{"formula": "tetragonal Li2MgSiSe4", "sg": "I-42m", "xc": "Meep, on r2SCAN+rVV10 with the gap of HSE06", "wire grid polarizer contrast ratio at 193 nm [dB]": 36.1, "optical transmission through the wire-grid polarizer (WGP) at 193 nm [%]": 25}